Simulation summary

At the GGA-PBEsol level, In₂GaN₃ (P3̄m1, No. 164) shows a conventional cell volume of 69.08 Å³ and a number of atoms in the cell of 6.
At the MACE-MPA-0 (machine-learned potential) level, Y3Pt (Pnma) shows a conventional cell volume of 447.6 Å³ and a number of atoms in the cell of 16.